DFT results

Calculations on FeLi₂GeO₄ [Pmn2₁] with r²SCAN+U yield an energy above the convex hull of 0.0 meV per atom and a mass density of 3.93 g cm⁻³.

With DFT (r2SCAN), we obtain for Sc₂CO [R3̄m] a u_rms of Sc along c at 298 K of 0.057 angstrom, an rms displacement of Sc perpendicular to c at 298 K of 0.060 angstrom, a u_rms of C along c at 298 K of 0.064 angstrom, an rms displacement of C perpendicular to c at 298 K of 0.062 angstrom, a u_rms of O along c at 298 K of 0.070 angstrom and an rms displacement of O perpendicular to c at 298 K of 0.076 angstrom.